Computed values

Compound	Symmetry	Theory	Cell volume [Å³]	Number of formula units Z
Ru3Ir	Pmmn	r2SCAN-L	111.6	2